{"compound": "Mn₃SnO", "space_group": "P4̄m2, No. 115", "method": "PET-OMat-S (machine-learned potential)", "remark": "doubtful: it relaxed to a cell whose proportions differ from the given one's by over 8%", "unit-cell volume [Å³]": 86.81, "number of atoms in the cell": 5, "volume per atom [Å³]": 17.36}